formula; symmetry; case; theory; lowest optical phonon at the zone centre (negative if imaginary) [cm⁻¹]
WOCl4; I4; +1% biaxial strain in the (001) plane, other dimensions held; r2SCAN+rVV10; 79.51